Simulation summary

Within DFT (r2SCAN), beta-SnLi (No. 141) is found to have an a-axis resistivity at 300 K of 22 μΩ·cm and an electrical resistivity along the c axis at 300 K of 20 μΩ·cm. In experiments on SnLi (P2/m), the resistivity is 30.1 μΩ cm (323 K, electrical conductivity). tetragonal Ga2CuRh2MnTi2 (No. 115) was studied in DFT (r2SCAN), where its a-axis resistivity at 300 K equals 23 μΩ·cm and its electrical resistivity along the c axis at 300 K equals 30 μΩ·cm.